Simulation summary

| formula | symmetry | functional | energy separation between the spin-up and spin-down valence-band maxima [eV] |
|---|---|---|---|
| Na(BF4)2 | C2/m, No. 12 | r²SCAN+rVV10 | 0.03 |